Calculated properties

crystal & symmetry & theory & total spin moment per formula unit [μB] \\
\hline
CdI2-type S2Si & P-3m1 & HSE06+D3 & 0.00 \\